| compound | space group | case | method | lowest zone-centre optic mode frequency (negative when imaginary) [cm⁻¹] |
|---|---|---|---|---|
| PdTe5 | P2/m | +5.4% shear strain between [100] and [010] | HSE06 | 41.33 |
| Ca2HfP3SbZr | Pm | at 4 GPa | PET-MAD-S 1.6 (machine-learned potential) | 72.91 |
| Sc3N2 | P-3m1 | +1.5% biaxial strain in the (0001) plane, other dimensions held | HSE06 | 149.7 |
| Ga2HgSe2Te2 | C2 | - | LDA | 44.64 |
| half-Heusler LiAlSn | F-43m | - | PET-MAD-S 1.6 (machine-learned potential) | 261.1 |
| CuI2Rb3 | Immm | +1.5% biaxial strain in the (001) plane | LDA+U | 32.95 |
| Cs2ScInTe4 | C2 | - | PET-OMat-S (machine-learned potential) | 17.40 |
| AlBSb2 | P-4m2 | - | r²SCAN | 57.16 |